{"formula": "matlockite-type BiOCl", "xc": "DFT (PBE)", "remark": "without LO-TO splitting", "highest zone-center phonon [cm-1]": 474}
{"formula": "AlIrOsTi", "sg": "F-43m", "xc": "PET-OMAD-S+D3(BJ) (machine-learned potential)", "remark": "without LO-TO splitting", "highest zone-center phonon [cm-1]": 344}
{"formula": "BiAgBaSe₃", "sg": "P2₁/m", "xc": "DFT (PBEsol)", "remark": "without LO-TO splitting", "highest zone-center phonon [cm-1]": 159}
{"formula": "MoTaB", "sg": "Cmcm", "xc": "SevenNet-0 (machine-learned potential)", "remark": "without LO-TO splitting", "highest zone-center phonon [cm-1]": 565}